Computed values

When an In₀.₄₃₇₅Al₀.₃₁₂₅Ga₀.₂₅P/In₀.₆₈₇₅Al₀.₃₁₂₅P heterostructure on GaAs(001) is calculated with HSE06 with spin–orbit coupling, the hole barrier from the first layer into the second is -0.082 eV, the calculated first layer's gap is 2.147 eV and the calculated second layer's gap is 2.137 eV.

When an Al₀.₆₈₇₅Ga₀.₃₁₂₅N/AlN heterostructure on GaN(0001) is calculated with HSE06 with spin–orbit coupling (remark: this method failed a lab check: barrier for holes), the hole barrier from the first layer into the second is 0.0811 eV.

When a SrZrO₃/BaTiO₃ heterostructure on BaTiO₃(001) is calculated with a dielectric-dependent hybrid with spin–orbit coupling, the hole barrier from the first layer into the second is -0.838 eV, the calculated first layer's gap is 5.901 eV and the calculated second layer's gap is 3.187 eV.

When a PbHfO₃/CaZrO₃ heterostructure on PbHfO₃(001) is calculated with a dielectric-dependent hybrid with spin–orbit coupling, the hole barrier from the first layer into the second is 1.128 eV, the calculated first layer's gap is 3.484 eV and the calculated second layer's gap is 5.979 eV.

We ran a dielectric-dependent hybrid with spin–orbit coupling on a PbZrO₃/KTaO₃ heterostructure on La₀.₅Bi₀.₅Sc₀.₇₅In₀.₂₅O₃(001) and found that its hole barrier from the first layer into the second is 0.833 eV, its calculated first layer's gap is 3.429 eV and its calculated second layer's gap is 3.628 eV.

We ran HSE06 with spin–orbit coupling on Hg0.0625Zn0.9375Se/GaAs on GaAs(110) and found that its hole barrier from the first layer into the second is -0.821 eV, its calculated first layer's gap is 2.078 eV and its calculated second layer's gap is 1.304 eV.

When β-Ga2O3/β-Al0.25In0.25Ga1.5O3 on β-Al0.5Ga1.5O3(−201) is calculated with a dielectric-dependent hybrid with spin–orbit coupling (remark: this method failed a lab check: barrier for holes), the hole barrier from the first layer into the second is -0.118 eV.